DFT results

Task: estimate the rev-vdW-DF2 result for pyrite-type CuTe2.
Answer: unit cell volume 289.2 Å³ and number of formula units Z 4